{"compound": "orthorhombic Ca₆In₅Ge", "space_group": "No. 65", "method": "DFT-r2SCAN", "imaginary part of the interband dielectric function at 0.5 eV": 62, "imaginary part of the interband dielectric function at 0.75 eV": 47, "imaginary part of the interband dielectric function at 1 eV": 29, "imaginary part of the interband dielectric function at 1.25 eV": 28, "imaginary part of the interband dielectric function at 1.5 eV": 20, "imaginary part of the interband dielectric function at 2 eV": 11}
{"compound": "baddeleyite-type hafnium(IV) oxide", "system": "defect pair of a barium atom occupying a hafnium lattice site and a niobium atom occupying a hafnium lattice site", "method": "DFT-HSE06", "pair binding energy (Fermi level in the middle of the gap, energy cost of separating the pair) [eV]": 0.75, "pair binding energy (Fermi level at the conduction band minimum, energy cost of separating the pair) [eV]": -0.30}
{"compound": "orthorhombic LaPt₂Ge", "space_group": "No. 62", "method": "DFT-r2SCAN", "La 5d orbital occupancy per atom": 2.1, "occupied La 5d band centre relative to E_F [eV]": -3.31, "La 4f orbital occupancy per atom": 0.2, "occupied La 4f band centre relative to E_F [eV]": -2.60, "Pt 5d orbital occupancy per atom": 9.0, "occupied Pt 5d band centre relative to E_F [eV]": -3.57}
{"compound": "double perovskite Sr₂ScReO₆", "method": "DFT-r2SCAN", "Sc 3d orbital occupancy per atom": 1.3, "DOS-weighted average of E − E_VBM over occupied Sc 3d states [eV]": -4.93, "Re 5d orbital occupancy per atom": 4.3, "DOS-weighted average of E − E_VBM over occupied Re 5d states [eV]": -5.10, "O 2p orbital occupancy per atom": 5.1, "DOS-weighted average of E − E_VBM over occupied O 2p states [eV]": -4.54}
{"compound": "hexagonal CaScHf₃N₅", "space_group": "No. 186", "method": "DFT-r2SCAN", "magnetization M [Bohr magnetons per atom]": 0.00}
{"compound": "hexagonal PtAg₅", "space_group": "No. 189", "method": "DFT-PBEsol", "atomic volume [Å³/atom]": 16.3}
{"compound": "cubic Y₄C₃", "space_group": "No. 220", "system": "(100)-oriented surface, terminated by half a layer of C over 2 Y, from the bulk band edges", "method": "DFT-HSE06", "surface EA [eV]": 2.23}
{"compound": "orthorhombic Mg₂GaSi", "space_group": "No. 38", "system": "[100] axis strained uniaxially by -1.5%", "method": "DFT-HSE06", "calculated band gap [eV]": 0.00}
{"compound": "orthorhombic (O₂)ZrF₅", "space_group": "No. 65", "method": "r2SCAN+rVV10", "energy above the ground-state hull [meV/atom]": 67, "crystal binding energy relative to isolated atoms [eV per atom]": 4.54, "density [g/cm³]": 3.26}
{"compound": "ScMgPt2", "space_group": "P4/mmm", "method": "DFT-r2SCAN", "C11 [GPa]": 182, "C12 [GPa]": 150, "C13 [GPa]": 94.4, "C33 [GPa]": 249, "C44 [GPa]": 57.8, "C66 [GPa]": 86.3}
{"compound": "MgMoTeO6", "space_group": "P21212", "system": "N on O's site, site 4c at 0.23 0.17 0.21, in the growth that favours it most", "method": "r2SCAN+rVV10 with HSE06 band edges", "remark": "further charges may be stable", "energy of formation for net charge +3 with the electron chemical potential at the VBM [eV]": 0.81, "energy of formation for net charge +2 with the electron chemical potential at the VBM [eV]": 1.89, "energy of formation for net charge +1 with the electron chemical potential at the VBM [eV]": 2.79, "energy of formation for net charge 0 with the electron chemical potential at the VBM [eV]": 4.02, "energy of formation for net charge -1 with the electron chemical potential at the VBM [eV]": 5.41}
{"compound": "triclinic C₈H₁₉N₃O₂SSn₂", "space_group": "No. 2", "method": "r2SCAN+rVV10", "formation energy per atom [eV per atom]": -0.22}
{"compound": "trigonal KLiReF₆", "space_group": "No. 163", "method": "r2SCAN shifted to the HSE06 gap", "direct-transition absorption onset at α = 1 × 10⁴ cm⁻¹ [eV]": 7.93, "calculated offset of the absorption onset above the band gap [eV]": 3.74, "direct-transition absorption onset at α = 10 × 10⁴ cm⁻¹ [eV]": 8.01, "α_dir(589 nm) [per μm]": 0.00, "ideal solar cell efficiency for a 0.5 μm thick absorber with direct absorption only [%]": 0.0}
{"compound": "MnTiSe4", "space_group": "C2/m", "method": "r2SCAN+rVV10", "remark": "metallic, and in good metals electrons carry most of the heat", "Pugh ratio (K/G)": 1.77, "longitudinal elastic wave velocity (v_l) [km/s]": 3.36, "transverse sound velocity [km/s]": 1.91, "average sound velocity [km/s]": 2.12, "characteristic Debye temperature Θ [K]": 227, "minimal lattice thermal conductivity (k_min) [W/(m·K)]": 0.52}
{"compound": "tetragonal Sb₃S₂", "space_group": "No. 139", "method": "r2SCAN+rVV10", "atomic volume [Å³/atom]": 24.5}
{"compound": "ZnTcF6", "space_group": "R-3", "method": "DFT-r2SCAN", "avg. Bader charge (Zn) [e]": 1.58, "avg. Bader charge (Tc) [e]": 2.45, "avg. Bader charge (F) [e]": -0.67}
{"compound": "tetragonal Ba₂IrSbN", "space_group": "No. 123", "method": "r2SCAN+rVV10", "Sb 5p orbital occupancy per atom": 4.4, "occupied Sb 5p band centre relative to E_F [eV]": -1.54, "N 2p orbital occupancy per atom": 4.1, "occupied N 2p band centre relative to E_F [eV]": -4.68}
{"compound": "monoclinic LaAgZn₁₁", "space_group": "No. 12", "method": "DFT-r2SCAN", "C11 [GPa]": 138, "C12 [GPa]": 59.3, "C13 [GPa]": 59.9, "C22 [GPa]": 148, "C23 [GPa]": 61.6, "C33 [GPa]": 151}
{"compound": "Aurivillius-phase SrBi2Ta2O9", "space_group": "Cmc21", "method": "DFT-r2SCAN", "remark": "signs depend on the cell's orientation", "EO coefficient r33 [pm/V]": 17.1, "EO coefficient r23 [pm/V]": 13.4, "EO coefficient r42 [pm/V]": 12.1, "EO coefficient r13 [pm/V]": 2.42, "EO coefficient r51 [pm/V]": -0.87}
{"compound": "monoclinic Y₂Mo₄O₁₅", "space_group": "No. 14", "system": "conduction electrons", "method": "r2SCAN with spin–orbit coupling", "highest power factor normalised by the relaxation time at 300 K [×10¹⁰ W/(m K² s)]": 2.9, "highest power factor normalised by the relaxation time at 600 K [×10¹⁰ W/(m K² s)]": 2.7}
{"compound": "monoclinic V₃W₆Mo₂", "space_group": "No. 12", "method": "DFT-r2SCAN", "atomic volume [Å³/atom]": 15.1}
{"compound": "trigonal InTiTaO₆", "space_group": "No. 163", "method": "DFT-r2SCAN", "C11 [GPa]": 362, "C12 [GPa]": 161, "C13 [GPa]": 118, "C33 [GPa]": 220, "C44 [GPa]": 81.4, "C15 [GPa]": 4.3}
{"compound": "orthorhombic In₂Ga₃P₄As", "space_group": "No. 44", "method": "DFT-r2SCAN", "hole effective mass m_h* harmonically averaged over directions [m₀]": 0.197}
{"compound": "InGa2N3", "space_group": "Cmc21", "system": "Mg on In's site", "method": "r2SCAN with HSE06 band edges", "E(0/−) - E_VBM [eV]": 0.09, "E_CBM - E(0/−) [eV]": 2.07}
{"compound": "Ba2ZnGa3Sn4", "space_group": "P-4m2", "method": "DFT-r2SCAN", "bare intraband plasma frequency ħω_p [eV]": 4.82, "lowest principal unscreened plasma frequency [eV]": 1.37, "lowest plasmon frequency [eV]": 11.58, "solar absorptance of an opaque sample [%]": 38, "visible transmittance T_vis at a film thickness of 10 nm [%]": 15, "hyperbolic bandwidth [eV]": 0.38}
{"compound": "orthorhombic K₂ZrSe₃", "space_group": "No. 63", "method": "r2SCAN+rVV10", "main component V_zz of the EFG tensor at K [×10²¹ V/m²]": -1.32, "EFG asymmetry (K)": 0.73, "magnitude of C_Q(K) [MHz]": 1.93, "highest nuclear quadrupole resonance frequency of potassium [MHz]": 1.05, "main component V_zz of the EFG tensor at Zr [×10²¹ V/m²]": 3.06, "EFG asymmetry (Zr)": 0.88}
{"compound": "orthorhombic Sc₂Ni₂Si", "space_group": "No. 71", "system": "-2.25% (001) biaxial strain", "method": "DFT-r2SCAN", "longest Ni bond length in the first coordination shell [Å]": 2.745, "strain along the (001) plane normal [%]": 2.316}
{"compound": "hexagonal tungsten mononitride", "space_group": "No. 187", "system": "chromium atom occupying a tungsten lattice site, 1/18 substitution", "method": "PBEsol+DMFT", "maximum dynamically screened moment of a d shell in the paramagnetic state [μ_B]": 3.253, "largest instantaneous d-electron local moment [μ_B]": 3.564}
{"compound": "tetragonal Ta₅MoPt₂", "space_group": "No. 115", "method": "DFT-PBEsol", "electronic density of states near the Fermi level (within about 0.4 eV) [states/eV per atom]": 0.984, "Voigt–Reuss–Hill shear modulus [GPa]": 103.5, "Young's modulus (Voigt–Reuss–Hill average) [GPa]": 272.8, "highest zone-center phonon frequency of the computed cell [cm^-1]": 243.5, "mixing energy relative to Mo₃Pt and Ta₃Pt in the Pm3̄n structure [meV/atom]": -12.87, "Poisson's ratio (Hill)": 0.318}
{"compound": "tetragonal Fe₂NiPd₉", "space_group": "No. 123", "method": "DFT-r2SCAN", "density [g/cm³]": 10.9}
{"compound": "trigonal AlSb₃", "space_group": "No. 156", "method": "DFT-HSE06", "calculated smallest direct gap [eV]": 0.69}
{"compound": "monoclinic Ca₆Bi₂P", "space_group": "No. 14", "method": "r2SCAN+rVV10", "resistivity × MFP, worst axis [×10⁻¹⁶ Ω m²]": 694, "transport spin polarization [%]": 5}